First-principles data

According to DFT (r2SCAN), Y5MoWS12 (C2) has a conventional cell volume of 866.1 Å³, a number of atoms in the cell of 38 and a volume per atom of 22.79 Å³.

At the DFT (PBEsol) level, Cu₂NiCo₂ (Immm, no. 71) shows a conventional cell volume (10 atoms) of 107.1 Å³.